First-principles data

NaLi2PbF8 (P2/m) / r²SCAN shifted to the HSE06 gap / onset of direct absorption at 1 per μm: 3.63 eV / calculated onset above band gap: 0.01 eV / direct absorption at 589 nm: 0.00 per μm